Simulation summary

At the r²SCAN+rVV10 level, Pnma Ca2GeO4(010) on I-42d CuAlS2(101) shows a W_sep of 1.73 J/m^2, a minimum atom–atom distance between film and substrate of 1.75 Å and an interface dipole barrier of -2.75 eV.

At the r²SCAN+rVV10 level, the Ni (001)/HfO₂ (101) (tetragonal zirconia type) interface (remark: this method failed a lab check: a work of adhesion's change between two substrates) shows a W_sep of 1.66 J/m^2, a work of adhesion (limited to the metal's work of cohesion) of 1.66 J/m^2 and a θ_c of 115 °.

According to r²SCAN+rVV10, a cubic Ca (111)/trigonal MgBr₂ (0001) junction (remark: this method failed a lab check: work of separation) has a W_sep of 0.127 J/m^2.

According to r²SCAN+rVV10, a cubic ZrIr₃ (100)/orthorhombic CaZrO₃ (010) junction (remark: this method failed a lab check: work of separation) has a W_sep of 2.80 J/m^2.

At the r²SCAN+rVV10 level, P63/mmc La(0001) on Fm-3m Ba2MgWO6(111) (remark: this method failed a lab check: work of separation) shows a W_sep of 1.62 J/m^2.

According to r²SCAN+rVV10, a tetragonal V₃B₂ (100)/orthorhombic Sr₃Sn₂O₇ (100) junction (remark: this method failed a lab check: work of separation) has a W_sep of 2.25 J/m^2.

According to r²SCAN+rVV10, P21/m TiS3(001) on I4/mcm CsN3(101) has a W_sep of 0.22 J/m^2, a minimum atom–atom distance between film and substrate of 3.10 Å and an interface dipole barrier of 0.07 eV.

At the r²SCAN+rVV10 level, a cubic Ag₂MoO₄ (111)/hexagonal InGaO₃ (0001) junction shows a W_sep of 1.30 J/m^2, a minimum atom–atom distance between film and substrate of 1.88 Å and an interface dipole barrier of 0.70 eV.

At the r²SCAN+rVV10 level, a hexagonal Ti₂InN (0001)/orthorhombic SiSe₂ (010) junction (remark: this method failed a lab check: work of separation) shows a W_sep of 2.91 J/m^2.

At the r²SCAN+rVV10 level, a tetragonal Cu₂CdSnS₄ (001)/orthorhombic AgCuS (010) junction shows a W_sep of 0.501 J/m^2, a minimum atom–atom distance between film and substrate of 2.28 Å and an interface dipole barrier of -0.306 eV.

At the r²SCAN+rVV10 level, a cubic NaF (100)/cubic Li₂Te (111) junction shows a W_sep of 0.399 J/m^2, a minimum atom–atom distance between film and substrate of 1.87 Å and an interface dipole barrier of -0.591 eV.

At the r²SCAN+rVV10 level, a cubic BaZrO₃ (100)/cubic GeTe (100) junction, lattice match 3 shows a W_sep of 0.653 J/m^2, a minimum atom–atom distance between film and substrate of 1.81 Å and an interface dipole barrier of -1.99 eV.

According to r²SCAN+rVV10, a tetragonal Ni₃P (100)/cubic TiN (100) junction, lattice match 2 has a W_sep of 2.61 J/m^2, a minimum atom–atom distance between film and substrate of 1.88 Å and a contact potential difference Φ(film) − Φ(substrate) of 2.04 eV.

According to r²SCAN+rVV10, a body-centered cubic V (110)/CaF2-type NiSi₂ (111) junction has a W_sep of 3.89 J/m^2, a minimum atom–atom distance between film and substrate of 2.36 Å and a contact potential difference Φ(film) − Φ(substrate) of 0.32 eV.

According to r²SCAN+rVV10, Pm-3m Ti3AlN(100) on P63/mmc Ta2GaC(0001) has a W_sep of 4.08 J/m^2, a minimum atom–atom distance between film and substrate of 2.66 Å and a contact potential difference Φ(film) − Φ(substrate) of -0.885 eV.

According to r²SCAN+rVV10, I4/mmm TiAl3(001) on Cmcm La3TaO7(100) (remark: this method failed a lab check: work of separation) has a W_sep of 1.43 J/m^2.

At the r²SCAN+rVV10 level, a tetragonal Rb₂HgO₂ (001)/tetragonal CuInSe₂ (101) junction shows a W_sep of 0.190 J/m^2, a minimum atom–atom distance between film and substrate of 3.37 Å and an interface dipole barrier of -1.71 eV.

At the r²SCAN+rVV10 level, Fm-3m TiN(100) on Pm-3m VIr3(100) shows a W_sep of 3.20 J/m^2, a minimum atom–atom distance between film and substrate of 2.03 Å and a contact potential difference Φ(film) − Φ(substrate) of -2.43 eV.

According to r²SCAN+rVV10, an orthorhombic BiTaO₄ (110)/cubic BAs (110) junction has a W_sep of 1.92 J/m^2, a minimum atom–atom distance between film and substrate of 1.41 Å and an interface dipole barrier of -1.09 eV.

At the r²SCAN+rVV10 level, I-4 ZnAl2Te4(100) on Pm-3m BaSnO3(110), fit 3 shows a W_sep of 0.501 J/m^2, a minimum atom–atom distance between film and substrate of 1.73 Å and an interface dipole barrier of 0.0200 eV.

At the r²SCAN+rVV10 level, a monoclinic HfO₂ (101̄)/trigonal Pr₂O₂Se (011̄1) junction shows a W_sep of 1.41 J/m^2, a minimum atom–atom distance between film and substrate of 2.10 Å and an interface dipole barrier of 1.02 eV.

At the r²SCAN+rVV10 level, a high-temperature hexagonal BaAl₂O₄ (0001)/rhombohedral Sb₂Te₃ (0001) junction shows a W_sep of 0.43 J/m^2, a minimum atom–atom distance between film and substrate of 2.93 Å and an interface dipole barrier of 0.29 eV.

At the r²SCAN+rVV10 level, a C15 PrPt₂ (100)/hexagonal Hf₂S (0001) junction shows a W_sep of 3.77 J/m^2, a minimum atom–atom distance between film and substrate of 2.55 Å and a contact potential difference Φ(film) − Φ(substrate) of -0.238 eV.

At the r²SCAN+rVV10 level, a rhombohedral HgIn (011̄2)/cubic ScAs (100) junction shows a W_sep of 0.81 J/m^2, a minimum atom–atom distance between film and substrate of 2.83 Å and a contact potential difference Φ(film) − Φ(substrate) of -0.28 eV.

According to r²SCAN+rVV10, a zircon-type HfSiO₄ (110)/high-temperature BaGeO₃ (001) junction has a W_sep of 0.60 J/m^2, a minimum atom–atom distance between film and substrate of 2.09 Å and an interface dipole barrier of 2.24 eV.

At the r²SCAN+rVV10 level, Im-3m K(110) on Fd-3m LaMg2(100), fit 2 shows a W_sep of 0.680 J/m^2, a minimum atom–atom distance between film and substrate of 3.62 Å and a contact potential difference Φ(film) − Φ(substrate) of -1.08 eV.

According to r²SCAN+rVV10, P4/mmm Ba2Nb5O9(001) on P-4m2 AlInAs2(001) [zincblende (100)] (remark: this method failed a lab check: work of separation) has a W_sep of 1.10 J/m^2.

At the r²SCAN+rVV10 level, a cubic ScAl₃ (110)/tetragonal Ga₂AsP (100) [zincblende (110)] junction (remark: this method failed a lab check: work of separation) shows a W_sep of 2.00 J/m^2.

According to r²SCAN+rVV10, P63/mmc Zr(0001) on P21/c La2Si2O7(011) (remark: this method failed a lab check: work of separation) has a W_sep of 1.41 J/m^2.

According to r²SCAN+rVV10, a cubic V₃Sb (111)/cubic Ge (111) junction (remark: this method failed a lab check: work of separation) has a W_sep of 3.47 J/m^2.

According to r²SCAN+rVV10, a tetragonal AlInAs₂ (100) [zincblende (110)]/monoclinic ScNbO₄ (110) junction has a W_sep of 1.02 J/m^2, a minimum atom–atom distance between film and substrate of 1.79 Å and an interface dipole barrier of 0.86 eV.

At the r²SCAN+rVV10 level, a tetragonal Hf₃Si₂ (110)/orthorhombic PbO (100) junction (remark: this method failed a lab check: work of separation) shows a W_sep of 1.58 J/m^2.